Simulation summary

## YSb on InGaAs2 (110)
r²SCAN with HSE06 band edges results
remark: this method failed a lab check: a barrier's change between two contacts on one III–V crystal; this method failed a lab check: a barrier's change between two nitrides or other such compounds on Si or Ge
electron barrier height: -0.17 eV
hole barrier height: 0.69 eV

## Mo (110)/BaO-ended BaTiO3 (001) (cubic perovskite type)
r²SCAN+rVV10 with HSE06 band edges results
remark: the interface didn't stay intact
electron barrier height: 0.65 eV

## Pt on InAlAs2 (110)
r²SCAN with HSE06 band edges results
remark: this method failed a lab check: a barrier's change between two contacts on one III–V crystal; this method failed a lab check: a barrier's change between two nitrides or other such compounds on Si or Ge
electron barrier height: 0.543 eV
hole barrier height: 0.817 eV

## a-Sc2Si2O7/4H-SiC stack
r²SCAN with hybrid band edges results
remark: a learned potential made the glass; this method failed a lab check: barrier for electrons
electron barrier from 4H-SiC into Sc2Si2O7: 1.476 eV

## Pt (111)–ML HfS2 interface
r²SCAN+rVV10 with HSE06 band edges results
remark: the sheet didn't stay whole; this method failed a lab check: a barrier's change between two contacts, against spectra
electron barrier height: 0.911 eV
hole barrier height: 1.142 eV

## Pnma Co2Si(001) on Pbcn Rh2S3(010)
r²SCAN+rVV10 with HSE06 band edges results
remark: this method failed a lab check: a barrier's change between two metals on one substrate
electron barrier height: 0.59 eV
hole barrier height: 0.55 eV

## V3Si on InGaP2 (001)
r²SCAN with HSE06 band edges results
remark: this method failed a lab check: a barrier's change between two contacts on one III–V crystal; this method failed a lab check: a barrier's change between two nitrides or other such compounds on Si or Ge
electron barrier height: 0.721 eV
hole barrier height: 1.01 eV

## hexagonal MoC (10-10) on top of hexagonal CaIn2P2 (0001)
r²SCAN+rVV10 with HSE06 band edges results
remark: this method failed a lab check: a barrier's change between two metals on one substrate
electron barrier height: 1.15 eV
hole barrier height: -0.00572 eV